First-principles data

amorphous Al₁₇.₄Si₁₃Ti₄.₁Ba₂.₆O₆₂.₉ by r2SCAN+rVV10 (remark: a learned potential made the glass) -> constant-volume specific heat (harmonic approximation, 500 K) 0.853 J g⁻¹ K⁻¹, constant-volume specific heat (harmonic approximation, 600 K) 0.900 J g⁻¹ K⁻¹
monoclinic niobium tetrachloride in No. 12, hole-type charge carriers by HSE06 + spin-orbit coupling (remark: The holes are so heavy that they may hop rather than move in bands, which the calculation assumes) -> thermopower at 600 K for a doping level of 1e+18 cm⁻³ 782 μV K⁻¹, thermopower at 600 K for a doping level of 1e+19 cm⁻³ 584 μV K⁻¹, thermopower at 600 K for a doping level of 1e+20 cm⁻³ 384 μV K⁻¹, thermopower at 600 K for a doping level of 1e+21 cm⁻³ 176 μV K⁻¹
tetragonal Ba₈Bi₄OF₂ in No. 139 by HSE06 + spin-orbit coupling -> σ/τ at zero doping and T = 300 K 0.0011 ×10¹⁸ per Ω m s, σ/τ at zero doping and T = 600 K 0.097 ×10¹⁸ per Ω m s, σ/τ at zero doping and T = 900 K 0.53 ×10¹⁸ per Ω m s
monoclinic CsLuW₂O₈ in No. 13 by r²SCAN -> square root of the a-axis mean-square displacement of Cs at 298 K 0.149 Å, r.m.s. amplitude of vibration of cesium parallel to the b axis at 298 K 0.139 Å, u_rms,∥c(Cs, 298 K) 0.120 Å, square root of the a-axis mean-square displacement of Lu at 298 K 0.089 Å, r.m.s. amplitude of vibration of lutetium parallel to the b axis at 298 K 0.067 Å, u_rms,∥c(Lu, 298 K) 0.069 Å
HfSnO4 in Cmmm, N on O's site, site 4i at 0 0.31 0 by r2SCAN with HSE06 band edges (remark: further charges may be stable) -> zero-phonon line for hole capture in charge state -1 2.34 eV, Franck–Condon shift for hole capture at charge -1 1.05 eV, ⟨ħω⟩ (h⁺ capture, initial q = -1) 52 meV, lower-bound estimate of the Huang–Rhys parameter S for hole trapping in charge state -1 20.2, classical barrier for nonradiative hole capture in charge state -1 0.40 eV, photoluminescence peak energy for radiative recombination of a valence-band hole with the defect in charge state -1 1.30 eV
orthorhombic lithium manganate(V) in No. 31, for T = 600 K by r2SCAN+U -> κL 6.8 W/mK, κ_lat without phonon-isotope scattering 6.8 W/mK, lattice thermal conductivity at a grain size of 100 nm 5.5 W/mK, lattice thermal diffusivity (D_lat) 1.9 mm²/s, CV/V 3.64 MJ/(m³ K), heat-capacity-weighted anharmonic linewidth (% of frequency) 4.0
tetragonal Ga₂SeO₆ in No. 136 by r²SCAN -> Se–O nearest-neighbor distance 1.80 Å, Ga–O nearest-neighbor distance 1.96 Å
mullite-type PbAlO(BO₃) by r2SCAN shifted to the HSE06 gap -> n(0) 1.97, electronic dielectric constant 3.90, index of refraction at 589 nm 2.03, long-wavelength Δn 0.100, refractive-index anisotropy at 589 nm 0.125, Abbe value 27
tetragonal CrPaF₆ in No. 139 by r2SCAN+U -> energy separation to the next valence band of the same spin 0.29 eV
majindeite (Mg₂Mo₃O₈), Va_O, Wyckoff position 2a (0, 0, 0.08) by r2SCAN with HSE06 band edges (remark: further charges may be stable) -> emission linewidth at 300 K for electron capture by the +1 charge state 0.39 eV
monoclinic K₂SiSeS₂ in No. 12 by r2SCAN+rVV10 -> m*_DOS (electrons) 1.0 m₀, electron effective density of states (Nc) at 300 K 2.6e+19 cm^-3, energy separation between the two lowest conduction bands 0.89 eV, effective mass (holes) 2.2 m₀, valence-band density-of-states effective mass 2.6 m₀, effective density of states in the valence band at 300 K 1.1e+20 cm^-3
rhombohedral La₄MgAl₂ in No. 166 by r²SCAN -> La 5d electron count per atom (filled states) 2.3, EF-referenced center of mass of the occupied La 5d partial DOS -1.27 eV, La 4f electron count per atom (filled states) 0.1, EF-referenced center of mass of the occupied La 4f partial DOS -0.84 eV, Al 3p electron count per atom (filled states) 2.2, EF-referenced center of mass of the occupied Al 3p partial DOS -1.24 eV
tetragonal LiTiNbPd in No. 129, spin-orbit: if heavy by r2SCAN with the coupling to phonons -> γ (r2SCAN, with SOC correction if any) 10.54 mJ/(mol K²)
rhombohedral ordered AlP₀.₈₇₅As₀.₁₂₅ in No. 160 by r²SCAN -> lowest optical-branch frequency at the BZ center (negative for an imaginary mode) 49.06 cm^-1, mean κ_lat (T = 300 K) 58.60 W/mK, lattice contribution to the thermal conductivity normal to the c axis at 300 K 70.73 W/mK, c-axis κ_lat at 300 K 34.34 W/mK, average lattice thermal conductivity of the isotopically pure crystal at 300 K 58.60 W/mK
Sr6SnSiNF in F-43m by SG4 -> lowest optical-branch frequency at the BZ center (negative for an imaginary mode) -36.59 cm^-1
tetragonal ZrV₂N in No. 129 by LAK -> density of states N(E) averaged over approximately EF ± 0.2 eV 0.795 states/eV per atom
Ti2PdIn in P4/mmm by r²SCAN -> ρ × λ (worst axis) 18.2 ×10⁻¹⁶ Ω m²
tetragonal Zr₂FeRu in No. 123 by r²SCAN -> color coordinate L* 77, CIE a* 0.00, CIELAB b* -1, CIELAB chroma C* 1
SrCaY2S4 in P2/m by r²SCAN -> electric field gradient (EFG) Vzz at strontium nuclei -1.17 ×10²¹ V/m², EFG asymmetry (Sr) 0.67, magnitude of e²qQ/h at the Sr site 8.60 MHz, highest Sr NQR frequency 1.38 MHz, electric field gradient (EFG) Vzz at calcium nuclei -0.42 ×10²¹ V/m², EFG asymmetry (Ca) 0.52
orthorhombic Mg₄La₂PtZn in No. 38 by AM05 -> volume 23.2 Å³/atom
tetragonal Rb₂KZnBr₅ in No. 140 by r2SCAN+rVV10 -> mean Bader atomic volume of rubidium 27.0 Å^3, mean Bader atomic volume of potassium 24.8 Å^3, mean Bader atomic volume of zinc 13.4 Å^3, mean Bader atomic volume of bromine 41.3 Å^3
orthorhombic ordered ZnSe₀.₂Te₀.₈ in No. 44 by PBEsol+D3(BJ) -> heat of formation -0.20 eV per atom
monoclinic lithium hexafluorozirconate in No. 15 by r²SCAN -> modulus of hydrostatic compression 72.7 GPa
rhombohedral ordered Ga₀.₄Al₀.₆P₀.₂Sb₀.₈ in No. 160, +4.5% shear, axes [0001] and [112̄0] by GGA-PBEsol (remark: doubtful: the gap is so narrow that the bands may be crossed or inverted) -> calculated minimum vertical band gap 0.037 eV